Q: What does r2SCAN meta-GGA give for WTc2Si (space group Fm-3m)?
A: The unit cell volume (Z = 4) is 223.7 Å³ and the volume per atom is 13.98 Å³.

Task: estimate the r2SCAN meta-GGA result for AuCu4Al5 (space group Cm).
Answer: unit cell volume 288.4 Å³ and number of formula units Z 2

Q: What does r2SCAN meta-GGA give for CuRhPt2Al4 (space group P4mm)?
A: The unit cell volume (Z = 1) is 110.3 Å³ and the volume per atom is 13.78 Å³.

Task: estimate the DFT (PBEsol) result for BaSrZrMnO6 (space group F-43m) (remark: not the ground state).
Answer: unit cell volume 502.3 Å³ and number of atoms in the cell 40

Task: estimate the DFT (PBEsol) result for Ba2CoAuN2 (space group Pmmm).
Answer: unit cell volume 116.9 Å³ and number of atoms in the cell 6

Q: What does HSE06 hybrid DFT give for LiNiO2 (lithium nickelate) (space group C2/c)?
A: The unit cell volume is 132.2 Å³ and the number of formula units Z is 4.

Q: What does PET-OMat-S (machine-learned potential) give for GaAl3N4 (space group C2/m)?
A: The unit cell volume is 139.9 Å³ and the number of formula units Z is 2.

Task: estimate the PET-MAD-S 1.6 (machine-learned potential) result for Ti3RuAl2N2 (space group P3m1).
Answer: unit cell volume (Z = 1) 104.1 Å³